compound  symmetry  method  result
UMg$_{2}$Li$_{2}$S$_{6}$  C2/m  r2SCAN shifted to the HSE06 gap  long-wavelength limit of the optical refractive index n$_{∞}$ 2.45; high-frequency dielectric constant 5.99; refractive index at 589 nm 2.69; long-wavelength birefringence 0.146; birefringence value (Δn) at λ = 589 nm 0.232; direct absorption onset at α = 1 μm⁻¹ 2.55 eV
Mo$_{2}$PuNaO$_{8}$  I$\bar{4}$  r2SCAN shifted to the HSE06 gap  long-wavelength limit of the optical refractive index n$_{∞}$ 2.16; high-frequency dielectric constant 4.65; refractive index at 589 nm 2.27; long-wavelength birefringence 0.073; birefringence value (Δn) at λ = 589 nm 0.092; direct absorption onset at α = 1 μm⁻¹ 2.49 eV
AlAg$_{2}$SbTe$_{4}$  I$\bar{4}$  r2SCAN+rVV10 shifted to the HSE06 gap  long-wavelength limit of the optical refractive index n$_{∞}$ 3.31; high-frequency dielectric constant 11.0; refractive index at 589 nm 3.38; long-wavelength birefringence 0.017; birefringence value (Δn) at λ = 589 nm 0.782; direct absorption onset at α = 1 μm⁻¹ 1.38 eV
C$_{8}$H$_{8}$F$_{4}$I$_{2}$N$_{2}$  P2$_{1}$/c  r2SCAN+rVV10 shifted to the HSE06 gap  long-wavelength limit of the optical refractive index n$_{∞}$ 1.70; high-frequency dielectric constant 2.89; refractive index at 589 nm 1.73; long-wavelength birefringence 0.324; birefringence value (Δn) at λ = 589 nm 0.355; Abbe coefficient 36